BaNiC<sub>2</sub>O<sub>6</sub> (R-3); r2SCAN+U; calculated energy gap: 4.0 eV
Zn<sub>3</sub>Au<sub>4</sub>Mn (P4/mmm); DFT-r2SCAN; calculated energy gap: 0.0 eV
Ge<sub>5</sub>S<sub>2</sub>Se<sub>2</sub>Te (R3m); DFT-PBEsol; calculated energy gap: 0.3 eV
VCr<sub>3</sub>Na<sub>4</sub>O<sub>8</sub> (R-3m); DFT-HSE06; calculated energy gap: 2.9 eV